Compound & Symmetry & Functional & Volumetric mass density [g/cm^3] & Energy above the convex hull of competing phases [meV per atom] & Atomization energy per atom [eV/atom] & Density of states at the Fermi level [per eV per atom] \\
\hline
LiMgZr$_{2}$ & R-3, rhombohedral & r2SCAN+rVV10 & 4.13 & 200 & 3.68 & 0.58 \\